Computed values

When Cu2PtNiAl4 (Fmm2) is calculated with r2SCAN, the volume of the unit cell is 830.5 Å³ and the number of atoms in the cell is 64.
When Ti3Mn3FePd9 (P-3m1) is calculated with r2SCAN, the unit cell volume is 236.0 Å³ and the number of formula units Z is 1.
We ran PBEsol on YSc2In3S6 (C2/m) and found that its cell volume V (Z = 2) is 540.7 Å³.
When Sr2Pd2Zn (C2/c) is calculated with MACE-MPA-0 (machine-learned potential), the unit cell volume (Z = 4) is 494.1 Å³.
When Sr2HfTiO6 (I4/m) is calculated with r2SCAN, the volume of the unit cell (20 atoms) is 255.5 Å³.
We ran r2SCAN on Rb2PbSi2O7 (C2/c) and found that its cell volume (Z = 4) is 693.1 Å³.
When vacancy-ordered double perovskite cesium tellurium chloride is calculated with vdW-DF2, the cell volume V (36 atoms) is 1219 Å³.
When ZrTiSi4 (F222) is calculated with PBE, the volume of the conventional unit cell (24 atoms) is 372.0 Å³ and the volume per atom is 15.50 Å³.
We ran r2SCAN+rVV10 on RbBeInBr4 (P2_1/m) and found that its cell volume is 433.6 Å³ and its number of atoms in the cell is 14.
We ran HSE06 on Hf3ZrRh2 (P4/mmm) and found that its unit-cell volume is 114.1 Å³, its number of atoms in the cell is 6 and its volume per atom is 19.01 Å³.
We ran PET-OMAD-S (machine-learned potential) on MgAgZn4Al6 (C2/m) and found that its cell volume (Z = 2) is 383.4 Å³.
When AuRuF7 (Pnma) is calculated with r2SCAN+rVV10, the unit-cell volume is 536.0 Å³ and the number of formula units Z is 4.
When half-Heusler LuPtSb (F-43m) is calculated with PBEsol, the volume of the conventional unit cell is 269.0 Å³, the number of formula units Z is 4 and the volume per atom is 22.42 Å³.
When Au2CdSiS3Se (Cm) is calculated with PET-OMat-S (machine-learned potential) (remark: doubtful: it relaxed to a cell whose proportions differ from the given one's by over 8%), the unit cell volume is 399.8 Å³, the number of formula units Z is 2 and the volume per atom is 24.99 Å³.
We ran LDA on BaAl2SiSn (P3m1) and found that its conventional cell volume (Z = 1) is 128.4 Å³ and its volume per atom is 25.68 Å³.
When SnGeO4 (P-42_1m) is calculated with BLYP, the cell volume is 138.3 Å³ and the number of formula units Z is 2.
We ran HSE06 on Cd4SnS5 (Imm2) and found that its conventional cell volume (20 atoms) is 540.1 Å³ and its volume per atom is 27.01 Å³.
We ran r2SCAN on Ta4Nb3 (R-3m) and found that its unit cell volume (hexagonal axes) is 379.1 Å³ and its number of atoms in the cell is 21.
We ran OFR2 on Ti2NSb (P6_3/mmc) and found that its volume of the conventional unit cell is 114.7 Å³ and its number of formula units Z is 2.
When MnFe3B (Cmcm) is calculated with r2SCAN, the unit cell volume (Z = 4) is 212.0 Å³.
We ran HSE06 on SrTi(BO3)2 (R-3) and found that its volume of the conventional unit cell (hexagonal axes, Z = 3) is 338.1 Å³.
When CuAgGa2Br8 (C2) is calculated with LDA, the volume of the unit cell (24 atoms) is 671.3 Å³.
We ran SevenNet-0 (machine-learned potential) on Hg2MgSTe2 (Imm2) and found that its conventional cell volume is 387.4 Å³ and its number of formula units Z is 2.
When Ba5In4Bi5 (P4nc) is calculated with r2SCAN+rVV10, the unit cell volume (28 atoms) is 1020 Å³ and the volume per atom is 36.44 Å³.